amorphous silicon phosphorus aluminum oxide (P/(Si+P+Al) = 0.3, Al/(Si+P+Al) = 0.1) by r2SCAN+rVV10 (remark: a learned potential made the glass) => κ$_{min}$ (Cahill-Pohl, 300 K) 0.98 W m-1 K-1, κ$_{min}$ (Cahill-Pohl, high-T limit) 1.1 W m-1 K-1, P-wave velocity V$_P$ 5.38 km s⁻¹, S-wave velocity 3.20 km s⁻¹
amorphous Ta62Al27Ba11 oxide by r2SCAN+rVV10 (remark: a learned potential made the glass) => κ$_{min}$ (Cahill-Pohl, 300 K) 0.77 W m-1 K-1, κ$_{min}$ (Cahill-Pohl, high-T limit) 0.84 W m-1 K-1, P-wave velocity V$_P$ 4.22 km s⁻¹, S-wave velocity 2.25 km s⁻¹
amorphous silicon lanthanum magnesium potassium oxide (La/(Si+La+Mg+K) = 0.11, Mg/(Si+La+Mg+K) = 0.08, K/(Si+La+Mg+K) = 0.06) by r2SCAN+rVV10 (remark: a learned potential made the glass) => κ$_{min}$ (Cahill-Pohl, 300 K) 0.97 W m-1 K-1, κ$_{min}$ (Cahill-Pohl, high-T limit) 1.1 W m-1 K-1, P-wave velocity V$_P$ 5.35 km s⁻¹, S-wave velocity 3.13 km s⁻¹
amorphous aluminum boron silicon oxide (B/(Al+B+Si) = 0.35, Si/(Al+B+Si) = 0.08) by r2SCAN+rVV10 (remark: a learned potential made the glass) => κ$_{min}$ (Cahill-Pohl, 300 K) 1.3 W m-1 K-1, κ$_{min}$ (Cahill-Pohl, high-T limit) 1.7 W m-1 K-1, P-wave velocity V$_P$ 6.96 km s⁻¹, S-wave velocity 4.00 km s⁻¹
amorphous Al46La36Hf18 oxide by r2SCAN+rVV10 (remark: a learned potential made the glass) => κ$_{min}$ (Cahill-Pohl, 300 K) 0.92 W m-1 K-1, κ$_{min}$ (Cahill-Pohl, high-T limit) 1.0 W m-1 K-1, P-wave velocity V$_P$ 5.12 km s⁻¹, S-wave velocity 2.71 km s⁻¹
amorphous tantalum silicon tellurium oxide (Te/(Ta+Si+Te) = 0.36, Si/(Ta+Si+Te) = 0.1) by r2SCAN+rVV10 (remark: a learned potential made the glass) => κ$_{min}$ (Cahill-Pohl, 300 K) 0.69 W m-1 K-1, κ$_{min}$ (Cahill-Pohl, high-T limit) 0.73 W m-1 K-1, P-wave velocity V$_P$ 3.67 km s⁻¹, S-wave velocity 2.09 km s⁻¹
amorphous Ge39P12Se27S22 by r2SCAN+rVV10 (remark: a learned potential made the glass; its conductivities tend to be high) => κ$_{min}$ (Cahill-Pohl, 300 K) 0.42 W m-1 K-1, κ$_{min}$ (Cahill-Pohl, high-T limit) 0.43 W m-1 K-1, P-wave velocity V$_P$ 3.12 km s⁻¹, S-wave velocity 1.77 km s⁻¹
amorphous Ge46Si15Se34Te5 by r2SCAN+rVV10 (remark: a learned potential made the glass; its conductivities tend to be high) => κ$_{min}$ (Cahill-Pohl, 300 K) 0.43 W m-1 K-1, κ$_{min}$ (Cahill-Pohl, high-T limit) 0.45 W m-1 K-1, P-wave velocity V$_P$ 3.32 km s⁻¹, S-wave velocity 1.89 km s⁻¹
amorphous silicon yttrium strontium oxide (Y/(Si+Y+Sr) = 0.24, Sr/(Si+Y+Sr) = 0.08) by r2SCAN+rVV10 (remark: a learned potential made the glass) => κ$_{min}$ (Cahill-Pohl, 300 K) 0.96 W m-1 K-1, κ$_{min}$ (Cahill-Pohl, high-T limit) 1.1 W m-1 K-1, P-wave velocity V$_P$ 5.30 km s⁻¹, S-wave velocity 2.98 km s⁻¹
amorphous ITO (Sn:In = 63:37) by r2SCAN+rVV10 (remark: a learned potential made the glass) => κ$_{min}$ (Cahill-Pohl, 300 K) 0.95 W m-1 K-1, κ$_{min}$ (Cahill-Pohl, high-T limit) 1.1 W m-1 K-1, P-wave velocity V$_P$ 5.18 km s⁻¹, S-wave velocity 2.66 km s⁻¹
amorphous indium aluminum gallium tin oxide (Al/(In+Al+Ga+Sn) = 0.16, Ga/(In+Al+Ga+Sn) = 0.11, Sn/(In+Al+Ga+Sn) = 0.07) by r2SCAN+rVV10 (remark: a learned potential made the glass) => κ$_{min}$ (Cahill-Pohl, 300 K) 0.92 W m-1 K-1, κ$_{min}$ (Cahill-Pohl, high-T limit) 1.0 W m-1 K-1, P-wave velocity V$_P$ 4.99 km s⁻¹, S-wave velocity 2.57 km s⁻¹
amorphous SiN (atomic ratio Si:N = 76:24, ρ = 2.488 g/cm³) by r2SCAN+rVV10 (remark: a learned potential made the glass) => κ$_{min}$ (Cahill-Pohl, 300 K) 1.2 W m-1 K-1, κ$_{min}$ (Cahill-Pohl, high-T limit) 1.5 W m-1 K-1, P-wave velocity V$_P$ 8.24 km s⁻¹, S-wave velocity 4.84 km s⁻¹